First-principles data

At the r2SCAN level, Zr₃MnGa₃Ge₂ (space group P6̄2m) shows a ΔE_hull of 153 meV atom⁻¹, a cohesive energy per atom of 4.58 eV atom⁻¹, a density of states at the Fermi energy of 0.34 per eV per atom, a bare electronic specific heat coefficient γ of 7.29 mJ/(mol K²) and a ρ of 7.36 g/cc.

According to r2SCAN, Ni3Sn4 with Zn on 1 of 9 Ni sites and In on 6 of 12 Sn sites has a relative formation volume of -10.2 %, a heat of formation of -0.198 eV/atom and a ΔE vs. competing phases of 0.025 eV/atom.

According to PBEsol+DMFT, MnFe (space group Cmmm) has a Sommerfeld coefficient γ of 14.512 mJ/(mol K²).

At the r2SCAN level, Zr3VZn8 (space group R3m) shows a cohesive energy per atom of 3.11 eV atom⁻¹, a density of states at the Fermi energy of 0.35 per eV per atom, a bare electronic specific heat coefficient γ of 9.8 mJ/(mol K²) and a ρ of 7.36 g/cc.

At the PBEsol level, Li4BaSr3P4 (space group C2/m) shows a heat capacity at constant pressure (300 K) of 272.9 J/(mol K) and a S at 298.15 K of 362.4 J/(mol K).

At the r2SCAN level, LaYRu2Sn2 (space group Cm) shows a ΔE_hull of 72 meV atom⁻¹, a cohesive energy per atom of 5.08 eV atom⁻¹, a density of states at the Fermi energy of 0.33 per eV per atom, a bare electronic specific heat coefficient γ of 4.62 mJ/(mol K²), a ρ of 7.92 g/cc and a formation enthalpy with spin-orbit coupling of -0.552 eV atom⁻¹.

According to r2SCAN, Y2Si (space group Cmcm) has a ΔE_hull of 79 meV atom⁻¹, a cohesive energy per atom of 4.92 eV atom⁻¹, a density of states at the Fermi energy of 0.27 per eV per atom, a bare electronic specific heat coefficient γ of 1.92 mJ/(mol K²) and a ρ of 4.36 g/cc.

According to r2SCAN+rVV10, K₂NaInAs₂ (space group Ibam) has a vibrational entropy S_vib at T = 50 K of 33.6 J/(mol K), a vibrational entropy S_vib at T = 100 K of 96.0 J/(mol K), a vibrational entropy S_vib at T = 200 K of 184.8 J/(mol K), a vibrational entropy S_vib at T = 298 K of 241.8 J/(mol K), a vibrational entropy S_vib at T = 600 K of 344.4 J/(mol K) and a vibrational entropy S_vib at T = 1000 K of 420.6 J/(mol K).

According to r2SCAN, doubly substituted PtSn₄ (Pt → Co at 2 of 4 Pt sites, Sn → Bi at 8 of 16 Sn sites) (remark: it fails the test of stability) has a relative formation volume of -10.6 %, a heat of formation of -0.0283 eV/atom and a ΔE vs. competing phases of 0.13 eV/atom.

At the r2SCAN level, Zr₂Rh₃In (space group P3̄m1) shows a ΔE_hull of 44 meV atom⁻¹, a cohesive energy per atom of 5.83 eV atom⁻¹, a density of states at the Fermi energy of 0.86 per eV per atom, a bare electronic specific heat coefficient γ of 12.12 mJ/(mol K²) and a ρ of 9.70 g/cc.

At the r2SCAN level, TaCoIr (space group P6₃/mmc) shows a ΔE_hull of 1 meV atom⁻¹, a cohesive energy per atom of 7.04 eV atom⁻¹, a density of states at the Fermi energy of 0.58 per eV per atom, a bare electronic specific heat coefficient γ of 4.11 mJ/(mol K²), a ρ of 17.21 g/cc and a formation enthalpy with spin-orbit coupling of -0.444 eV atom⁻¹.

At the PBEsol+DMFT level, TaMn2Fe2Cd (space group C2) shows a Sommerfeld coefficient γ of 64.08 mJ/(mol K²).